Computed values

We ran r2SCAN meta-GGA on Ca5Si2N6 [C2/m] and found that its unit cell volume (Z = 4) is 735.3 Å³.
We ran r2SCAN meta-GGA on MgLaNO [Pmc21] and found that its unit cell volume is 130.6 Å³, its number of atoms in the cell is 8 and its volume per atom is 16.33 Å³.